## Tm₂Os₃Ga₁₀ [P4/mbm]
r2SCAN meta-GGA results
Tm 5d partial density of states at the Fermi level per eV per Tm atom: 0.14
Os 5d partial density of states at the Fermi level per eV per Os atom: 0.39
Ga 4s partial density of states at the Fermi level per eV per Ga atom: 0.016
Ga 4p partial density of states at the Fermi level per eV per Ga atom: 0.10

## BiRuSe [P2₁/c], 300 K
r2SCAN meta-GGA results
cutoff frequency for 50% of the phonon heat transport: 45 cm^-1
cutoff frequency for 90% of the phonon heat transport: 97 cm^-1